First-principles data

[r2SCAN meta-GGA] MgZn7O8 (space group Cm), O 1s core level, reference: IrO2, in space group 136: binding energy from the valence band top = 528.90 eV, binding energy shift = -1.10 eV, initial state part of the shift = -2.67 eV, screening part of the shift = 1.57 eV